Computed values

## tetragonal Al₂Pd₅Y₂Zr in P4/mbm, no. 127
r²SCAN results
interband ε2 (3 eV): 8.6
interband ε2 (5 eV): 8.7

## bct Sn(101) in I4/mmm, no. 139, thickness t = 15.4 Å
HSE results
remark: doubtful
work function: 4.03 eV
measured: Sn (I41/amd): work function 4.38 eV (average of many determinations)

## Tl2HgUS4 in P2/m
HSE results
calculated band gap: 1.25 eV

## monoclinic Al₄Fe₃Pd in P2/m, no. 10
r²SCAN results
log moment slope with log volume: 1.39
hydrostatic bulk modulus: 130 GPa

## cubic Al₄TaY in F4̄3m, no. 216
r²SCAN results
volume: 17.7 Å³ per atom

## orthorhombic Mg₅SSe₄ in Immm, no. 71
GGA-PBEsol results
lowest optical phonon at the zone centre (negative if imaginary): 88.72 cm⁻¹
mean electronic relative permittivity: 6.449
mean lattice thermal conductivity at 300 K: 6.244 W/(m K)
mean lattice thermal conductivity at 300 K with a single isotope of each element: 6.348 W/(m K)
long-wavelength refractive index (mean over directions): 2.540

## cubic PbTe (100) covered by cubic In₂O₃ (100)
r2SCAN+rVV10 results
shortest distance across: 2.26 Å

## trigonal Pt₂SSe₅Ta in P3m1, no. 156, under 2 GPa
OFR2 results
calculated band gap: 0.00 eV

## Mg4Hf in I4/mmm
r²SCAN results
wavelength (dip in reflectance): 630 nm
reflectance (dip in reflectance): 66 %

## orthorhombic BiSe₇Sn₅ in Cmcm, no. 63
r2SCAN+rVV10 results
energy of formation: -0.42 eV per atom

## orthorhombic CaCuGeSi₂Sr in Fmmm, no. 69
r²SCAN results
states at the Fermi level per eV per atom of its element (Sr 4d): 0.13
states at the Fermi level per eV per atom of its element (Ca 3d): 0.15
states at the Fermi level per eV per atom of its element (Cu 3d): 0.035
states at the Fermi level per eV per atom of its element (Ge 4s): 0.002
states at the Fermi level per eV per atom of its element (Ge 4p): 0.11
states at the Fermi level per eV per atom of its element (Si 3p): 0.14

## hexagonal Mg₂Mo₃O₈ in P6₃mc, no. 186, Sr incorporated on the Mo sublattice (Sr_Mo), substitution level 1/6
HSE results
remark: doubtful: the cells may differ in a second way, such as a distortion that only some of them made, so their differences needn't come from the stated change
calculated widest gap near the Fermi level: 1.305 eV
calculated gap between filled and empty levels: 1.305 eV

## orthorhombic O₅Sr₂W in Pnma, no. 62, electrons
r2SCAN+SOC results
Seebeck coefficient at 300 K (doping 1e+18 per cm³): -681 μV/K
Seebeck coefficient at 300 K (doping 1e+19 per cm³): -483 μV/K
Seebeck coefficient at 300 K (doping 1e+20 per cm³): -285 μV/K
Seebeck coefficient at 300 K (doping 1e+21 per cm³): -89 μV/K

## orthorhombic B₂CoMo₂ in Immm, no. 71
r²SCAN results
rms displacement at 298 K (B, a): 0.059 Å
rms displacement at 298 K (B, b): 0.066 Å
rms displacement at 298 K (B, c): 0.068 Å

## orthorhombic Ca₃Pd₂Zn₃ in Cmcm, no. 63
r²SCAN results
energy of formation: -0.54 eV per atom

## monoclinic C₁₁H₁₃BrO in P2₁, no. 4
r2SCAN+rVV10 results
energy above hull: 168 meV/atom
cohesive energy: 4.71 eV/atom
density: 1.60 g/cm³